First-principles data

Within PBEsol+D3, C8H14O6Se2 (P-1) is found to have a cell volume V of 256.8 Å³ and a number of atoms in the cell of 30.